Computed values

Task: estimate the PBE result for Nb$_{4}$W$_{2}$TaMo$_{3}$ in Amm2.
Answer: unit-cell volume 338.6 Å³ and number of formula units Z 2

Task: estimate the PBE result for Pb$_{3}$C$_{2}$Ge in P3m1.
Answer: unit-cell volume (12 atoms) 287.1 Å³ and volume per atom 23.93 Å³